Simulation summary

crystal, space group, theory, result
NaBiCd2Cl8, P2/m, r2SCAN+rVV10, volume of the unit cell (12 atoms) 309.6 Å³
La4Sr4Sb3As, Amm2, MACE-MPA-0 (machine-learned potential), volume of the unit cell 811.7 Å³; number of atoms in the cell 24
CdGeTeO6, P312, r²SCAN, volume of the unit cell 107.7 Å³; number of formula units Z 1
CuPt4, I4/mmm, r²SCAN, volume of the unit cell (Z = 2) 145.6 Å³
PbRh6Ge, P-6m2, SevenNet-l3i5 (machine-learned potential), volume of the unit cell 123.0 Å³; number of formula units Z 1
NiLaBN, P4/nmm, r²SCAN, volume of the unit cell (8 atoms) 103.8 Å³
Pd2InGaSn2, P-4m2, HSE, volume of the unit cell (6 atoms) 126.4 Å³
AgCoBa2C, P4/mmm, HISS, volume of the unit cell 124.4 Å³; number of atoms in the cell 5
InCu2Ag3, P-6m2, DFT-LDA, volume of the unit cell (6 atoms) 92.28 Å³
bcc Mo, -, GGA-PBEsol, volume of the unit cell (2 atoms) 30.60 Å³
NbTaCSi, R3m, PET-OMat-S (machine-learned potential), "volume of the unit cell (hexagonal axes, 12 atoms) 171.2 Å³"
Rb2NaNbO4, I-42m, HSE, volume of the unit cell (16 atoms) 339.9 Å³
TiSc2B6, P6/mmm, TM, volume of the unit cell (9 atoms) 84.58 Å³
Zr2Hf2S5Te3, Pm, rVV10, volume of the unit cell 318.3 Å³; number of atoms in the cell 12
Cu2SrSb2, P-4m2, DFT-LDA, volume of the unit cell (Z = 1) 114.6 Å³
Cd7S3Se2Te2, Imm2, SevenNet-l3i5 (machine-learned potential), volume of the unit cell (Z = 2) 835.7 Å³